DFT results

scheelite-type sodium cerium molybdate in I-4; r2SCAN+U; energy above hull: 0.0 meV/atom; density: 4.91 g/cm³
gallium arsenate in I4_1md; r2SCAN; electrons per atom (filled shells, Ga 4s): 0.5; band centre from the valence band top (filled shells, Ga 4s): -6.77 eV; electrons per atom (filled shells, Ga 4p): 0.7; band centre from the valence band top (filled shells, Ga 4p): -4.54 eV; electrons per atom (filled shells, As 4s): 0.7; band centre from the valence band top (filled shells, As 4s): -10.22 eV
antimony sulfide in P2_1/c; r2SCAN+rVV10; energy above hull: 34 meV/atom; cohesive energy: 3.25 eV/atom; density: 4.32 g/cm³; formation energy with spin-orbit coupling: -0.277 eV/atom [experimental value: Sb2S3 (Pnma): cohesive energy = 3.12 eV per atom (heats of formation); Sb2S3 (amorphous): formation enthalpy = -35.2 kcal/mol (298 K, orange form); Sb2S3 (stibnite, Pnma): density = 4.63 g/cm³ (calculated from X-ray cell)]
Fe2Zn in P-3m1; r2SCAN; unscreened plasma energy of free electrons: 6.56 eV; least unscreened plasma energy over polarisations: 6.47 eV; lowest plasmon: 15.35 eV; plasmonic quality −ε1/ε2 at 633 nm: 0.09; sunlight absorbed by an opaque piece: 38 %; daylight through a 10 nm film: 26 %
GdReH9 in P63/mmc; r2SCAN shifted to the HSE06 gap; refractive index at long wavelengths: 3.96; electronic permittivity: 15.7; birefringence at long wavelengths: 2.512; birefringence at 589 nm: 2.022; onset of direct absorption at 1 per μm: 0.73 eV; calculated onset above band gap: 0.15 eV
Nb(110)/Ni3C(11-23) interface, coincidence cell 3; r2SCAN+rVV10; work of separation: 5.05 J/m²; shortest distance across: 2.09 Å; contact potential: -0.594 eV
La3IrGe3 in C2/m; r2SCAN; resistivity times mean free path along worst axis: 47.1 ×10⁻¹⁶ Ω m²; spin polarisation of current: 18 %
C10H10BiN11 in Cmc21; r2SCAN shifted to the HSE06 gap+SOC; onset of direct absorption at 1 per μm: 3.68 eV; calculated onset above band gap: 0.04 eV; onset of direct absorption at 10 per μm: 3.86 eV; direct absorption at 589 nm: 0.00 per μm; efficiency of an ideal solar cell 0.5 μm thick by direct absorption: 0.6 %
ordered Mg0.5Zn0.5Pt in Cmmm; r2SCAN; volume: 14.7 Å³ per atom
NbTiSi4 in C2/m; PBEsol; volume: 14.2 Å³ per atom
S1 Se1 Si1 in C2/m, Mn-on-Si substitution (MnSi), optimal growth conditions for forming the defect; r2SCAN+rVV10 with HSE06 band edges; formation energy with Fermi level at valence band top (charge +1): 1.61 eV; formation energy with Fermi level at valence band top (charge 0): 1.38 eV; formation energy with Fermi level at valence band top (charge -1): 2.82 eV; formation energy with Fermi level at valence band top (charge -2): 5.45 eV
Ca1 Ge2 S3 Sr1 Te1 in Pm; rev-vdW-DF2 (remark: doubtful); mean electron effective mass: 0.68 electron masses
Ca3 O7 Sn2 in Cmc2_1; r2SCAN; field gradient Vzz (Sn): -5.53 ×10²¹ V/m²; field gradient's asymmetry (Sn): 0.07
Ag1 Ca1 Cu1 Si2 in I-4m2, (100) surface, slab thickness = 4.1 Å; PBEsol; calculated band gap: 0.00 eV
cubic Pt3Al; r2SCAN; field gradient Vzz (Al): 0.00 ×10²¹ V/m²
copper barium tin selenide in Ama2, electrons; HSE06+SOC; Seebeck coefficient at 900 K (doping 1e+18 per cm³): -592 μV/K; Seebeck coefficient at 900 K (doping 1e+19 per cm³): -397 μV/K; Seebeck coefficient at 900 K (doping 1e+20 per cm³): -223 μV/K; Seebeck coefficient at 900 K (doping 1e+21 per cm³): -71 μV/K